r²SCAN+rVV10 gives Bi₂TiY₆ (P6̄2m) an E_above_hull of 42 meV atom⁻¹, a cohesive energy of 4.49 eV/atom, an electronic density of states at the Fermi level N(EF) of 0.72 per eV per atom, a γ_bare of 15.21 mJ/(mol K²), a density ρ of 6.27 g/cm^3 and a formation energy E_f calculated with spin–orbit coupling (SOC) of -0.469 eV/atom.

r2SCAN predicts that Zr3Mn8Al (Cm) has an E_above_hull of 63 meV atom⁻¹, a cohesive energy of 4.01 eV/atom, an electronic density of states at the Fermi level N(EF) of 0.69 per eV per atom, a γ_bare of 19.4 mJ/(mol K²) and a density ρ of 6.41 g/cm^3.